According to r²SCAN, AlBe$_{2}$F$_{7}$ in C2, monoclinic (temperature: 300, grain: 20) has a highest principal lattice thermal conductivity (LTC) at room temperature from an r2SCAN phonon BTE calculation of 10.77 W/m·K, an isotropic average of the lattice thermal conductivity tensor at room temperature without isotopic disorder (phonon Boltzmann equation, r2SCAN meta-GGA) of 8.47 W/m·K, a 4ph scattering rate Γ$_{4ph}$ normalised by the total rate for heat-carrying modes at room temperature (BTE with r2SCAN force constants) of 14.3 %, a phonon mean free path at 50% cumulative lattice thermal conductivity at room temperature (BTE, r2SCAN) of 27.6 nm, a lattice thermal conductivity along the a axis at room temperature from the Boltzmann transport equation with r2SCAN of 8.44 W/m·K and a lattice thermal conductivity along the b axis at room temperature (BTE, r2SCAN) of 6.81 W/m·K.
At the r²SCAN level, InMg$_{2}$AgTe$_{4}$ in I$\bar{4}$2m, tetragonal shows a highest principal lattice thermal conductivity (LTC) at room temperature from an r2SCAN phonon BTE calculation of 2.86 W/m·K and a r2SCAN isotope effect P = (κ$_{pure}$ − κ$_{nat}$)/κ$_{nat}$ on the lattice thermal conductivity at room temperature of 1.3 %.
At the r²SCAN level, SnAlPO$_{6}$ in P312, trigonal (temperature: 300, grain: 20) shows a highest principal lattice thermal conductivity (LTC) at room temperature from an r2SCAN phonon BTE calculation of 29.85 W/m·K, an isotropic average of the lattice thermal conductivity tensor at room temperature without isotopic disorder (phonon Boltzmann equation, r2SCAN meta-GGA) of 30.80 W/m·K, a 4ph scattering rate Γ$_{4ph}$ normalised by the total rate for heat-carrying modes at room temperature (BTE with r2SCAN force constants) of 1.7 %, a phonon mean free path at 50% cumulative lattice thermal conductivity at room temperature (BTE, r2SCAN) of 103.2 nm, a lattice thermal conductivity along the a axis at room temperature from the Boltzmann transport equation with r2SCAN of 29.85 W/m·K and a lattice thermal conductivity along the b axis at room temperature (BTE, r2SCAN) of 29.85 W/m·K.
According to r²SCAN, SnTe in R3m has a highest principal lattice thermal conductivity (LTC) at room temperature from an r2SCAN phonon BTE calculation of 1.94 W/m·K.
According to r²SCAN, K$_{2}$AsP in P2$_{1}$2$_{1}$2$_{1}$, orthorhombic (temperature: 300) has a highest principal lattice thermal conductivity (LTC) at room temperature from an r2SCAN phonon BTE calculation of 1.31 W/m·K, an isotropic average of the lattice thermal conductivity tensor at room temperature without isotopic disorder (phonon Boltzmann equation, r2SCAN meta-GGA) of 0.96 W/m·K, a 4ph scattering rate Γ$_{4ph}$ normalised by the total rate for heat-carrying modes at room temperature (BTE with r2SCAN force constants) of 10.5 %, a phonon mean free path at 50% cumulative lattice thermal conductivity at room temperature (BTE, r2SCAN) of 11.0 nm, a lattice thermal conductivity along the a axis at room temperature from the Boltzmann transport equation with r2SCAN of 0.75 W/m·K and a lattice thermal conductivity along the b axis at room temperature (BTE, r2SCAN) of 1.31 W/m·K.
At the r²SCAN level, Be$_{2}$La$_{2}$SiO$_{7}$ in C2/c, monoclinic shows a highest principal lattice thermal conductivity (LTC) at room temperature from an r2SCAN phonon BTE calculation of 7.12 W/m·K.
According to r²SCAN, Y3InO6 in Cmc21 has a highest principal lattice thermal conductivity (LTC) at room temperature from an r2SCAN phonon BTE calculation of 4.55 W/m·K.
According to r2SCAN+rVV10, Cs4BeBi2 in R-3m (temperature: 300) has a highest principal lattice thermal conductivity (LTC) at room temperature from an r2SCAN phonon BTE calculation of 0.48 W/m·K, an isotropic average of the lattice thermal conductivity tensor at room temperature without isotopic disorder (phonon Boltzmann equation, r2SCAN meta-GGA) of 0.48 W/m·K, a 4ph scattering rate Γ$_{4ph}$ normalised by the total rate for heat-carrying modes at room temperature (BTE with r2SCAN force constants) of 17.6 %, a phonon mean free path at 50% cumulative lattice thermal conductivity at room temperature (BTE, r2SCAN) of 11.3 nm, a lattice thermal conductivity along the a axis at room temperature from the Boltzmann transport equation with r2SCAN of 0.48 W/m·K and a lattice thermal conductivity along the b axis at room temperature (BTE, r2SCAN) of 0.48 W/m·K.
According to r²SCAN, Sn$_{7}$Ti$_{3}$O$_{20}$ in Cmmm, orthorhombic has a highest principal lattice thermal conductivity (LTC) at room temperature from an r2SCAN phonon BTE calculation of 18.60 W/m·K and a r2SCAN isotope effect P = (κ$_{pure}$ − κ$_{nat}$)/κ$_{nat}$ on the lattice thermal conductivity at room temperature of 2.26 %.
At the r²SCAN level, AlY$_{3}$Po$_{6}$ in Cmc2$_{1}$, orthorhombic (temperature: 300) shows a highest principal lattice thermal conductivity (LTC) at room temperature from an r2SCAN phonon BTE calculation of 1.19 W/m·K, an isotropic average of the lattice thermal conductivity tensor at room temperature without isotopic disorder (phonon Boltzmann equation, r2SCAN meta-GGA) of 1.09 W/m·K, a 4ph scattering rate Γ$_{4ph}$ normalised by the total rate for heat-carrying modes at room temperature (BTE with r2SCAN force constants) of 6.9 %, a phonon mean free path at 50% cumulative lattice thermal conductivity at room temperature (BTE, r2SCAN) of 39.0 nm, a lattice thermal conductivity along the a axis at room temperature from the Boltzmann transport equation with r2SCAN of 1.19 W/m·K and a lattice thermal conductivity along the b axis at room temperature (BTE, r2SCAN) of 0.91 W/m·K.
At the r2SCAN+rVV10 level, Hg$_{2}$MgTe$_{3}$ in Cc, monoclinic shows a highest principal lattice thermal conductivity (LTC) at room temperature from an r2SCAN phonon BTE calculation of 0.50 W/m·K.
According to r2SCAN+rVV10, Ag2ZnSnTe4 in I-4 (temperature: 300) has a highest principal lattice thermal conductivity (LTC) at room temperature from an r2SCAN phonon BTE calculation of 1.53 W/m·K, an isotropic average of the lattice thermal conductivity tensor at room temperature without isotopic disorder (phonon Boltzmann equation, r2SCAN meta-GGA) of 1.48 W/m·K, a 4ph scattering rate Γ$_{4ph}$ normalised by the total rate for heat-carrying modes at room temperature (BTE with r2SCAN force constants) of 28.6 %, a phonon mean free path at 50% cumulative lattice thermal conductivity at room temperature (BTE, r2SCAN) of 75.4 nm, a lattice thermal conductivity along the a axis at room temperature from the Boltzmann transport equation with r2SCAN of 1.45 W/m·K and a lattice thermal conductivity along the b axis at room temperature (BTE, r2SCAN) of 1.45 W/m·K.
According to r²SCAN, ZnBeSe2 in P-4m2 (temperature: 300) has a highest principal lattice thermal conductivity (LTC) at room temperature from an r2SCAN phonon BTE calculation of 24.49 W/m·K, an isotropic average of the lattice thermal conductivity tensor at room temperature without isotopic disorder (phonon Boltzmann equation, r2SCAN meta-GGA) of 24.74 W/m·K, a 4ph scattering rate Γ$_{4ph}$ normalised by the total rate for heat-carrying modes at room temperature (BTE with r2SCAN force constants) of 8.9 %, a phonon mean free path at 50% cumulative lattice thermal conductivity at room temperature (BTE, r2SCAN) of 111.1 nm, a lattice thermal conductivity along the a axis at room temperature from the Boltzmann transport equation with r2SCAN of 24.49 W/m·K and a lattice thermal conductivity along the b axis at room temperature (BTE, r2SCAN) of 24.49 W/m·K.
According to r²SCAN, SrZn2O3 in Cmc21 (temperature: 300) has a highest principal lattice thermal conductivity (LTC) at room temperature from an r2SCAN phonon BTE calculation of 5.28 W/m·K, an isotropic average of the lattice thermal conductivity tensor at room temperature without isotopic disorder (phonon Boltzmann equation, r2SCAN meta-GGA) of 4.50 W/m·K, a 4ph scattering rate Γ$_{4ph}$ normalised by the total rate for heat-carrying modes at room temperature (BTE with r2SCAN force constants) of 9.3 %, a phonon mean free path at 50% cumulative lattice thermal conductivity at room temperature (BTE, r2SCAN) of 15.9 nm, a lattice thermal conductivity along the a axis at room temperature from the Boltzmann transport equation with r2SCAN of 3.50 W/m·K and a lattice thermal conductivity along the b axis at room temperature (BTE, r2SCAN) of 4.55 W/m·K.
According to r²SCAN, Al$_{2}$Ga$_{4}$O$_{9}$ in P$\bar{3}$c1, trigonal has a highest principal lattice thermal conductivity (LTC) at room temperature from an r2SCAN phonon BTE calculation of 14.92 W/m·K and a r2SCAN isotope effect P = (κ$_{pure}$ − κ$_{nat}$)/κ$_{nat}$ on the lattice thermal conductivity at room temperature of 1.21 %.
According to r2SCAN+rVV10, Rb$_{2}$SiP$_{2}$ in Ibam, orthorhombic has a highest principal lattice thermal conductivity (LTC) at room temperature from an r2SCAN phonon BTE calculation of 4.88 W/m·K.
At the r2SCAN+rVV10 level, Cd$_{3}$Mg$_{2}$Se$_{5}$ in I$\bar{4}$m2, tetragonal shows a highest principal lattice thermal conductivity (LTC) at room temperature from an r2SCAN phonon BTE calculation of 5.23 W/m·K and a Δκ$_{L}$/κ$_{L}$ from natural to isotopically pure composition (r2SCAN+vdW, 300 K) of 2.27 %.
At the r²SCAN level, GaAlB$_{2}$O$_{6}$ in R$\bar{3}$, rhombohedral (temperature: 300, grain: 20) shows a highest principal lattice thermal conductivity (LTC) at room temperature from an r2SCAN phonon BTE calculation of 21.27 W/m·K, an isotropic average of the lattice thermal conductivity tensor at room temperature without isotopic disorder (phonon Boltzmann equation, r2SCAN meta-GGA) of 21.12 W/m·K, a 4ph scattering rate Γ$_{4ph}$ normalised by the total rate for heat-carrying modes at room temperature (BTE with r2SCAN force constants) of 2.6 %, a phonon mean free path at 50% cumulative lattice thermal conductivity at room temperature (BTE, r2SCAN) of 53.8 nm, a lattice thermal conductivity along the a axis at room temperature from the Boltzmann transport equation with r2SCAN of 21.27 W/m·K and a lattice thermal conductivity along the b axis at room temperature (BTE, r2SCAN) of 21.27 W/m·K.
According to r²SCAN, Ga$_{8}$O$_{18}$B$_{4}$ in Cm, monoclinic has a highest principal lattice thermal conductivity (LTC) at room temperature from an r2SCAN phonon BTE calculation of 7.35 W/m·K.
At the r²SCAN level, Zn$_{2}$CdMgO$_{4}$ in I$\bar{4}$2m, tetragonal shows a highest principal lattice thermal conductivity (LTC) at room temperature from an r2SCAN phonon BTE calculation of 15.38 W/m·K.
At the r²SCAN level, Al$_{2}$AcLaO$_{6}$ in Fm$\bar{3}$m, cubic (temperature: 300) shows a highest principal lattice thermal conductivity (LTC) at room temperature from an r2SCAN phonon BTE calculation of 9.02 W/m·K, an isotropic average of the lattice thermal conductivity tensor at room temperature without isotopic disorder (phonon Boltzmann equation, r2SCAN meta-GGA) of 9.03 W/m·K, a 4ph scattering rate Γ$_{4ph}$ normalised by the total rate for heat-carrying modes at room temperature (BTE with r2SCAN force constants) of 14.0 %, a phonon mean free path at 50% cumulative lattice thermal conductivity at room temperature (BTE, r2SCAN) of 4.5 nm, a lattice thermal conductivity along the a axis at room temperature from the Boltzmann transport equation with r2SCAN of 9.02 W/m·K and a lattice thermal conductivity along the b axis at room temperature (BTE, r2SCAN) of 9.02 W/m·K.
At the r2SCAN+rVV10 level, orthorhombic SiSe$_{2}$ shows a highest principal lattice thermal conductivity (LTC) at room temperature from an r2SCAN phonon BTE calculation of 15.14 W/m·K.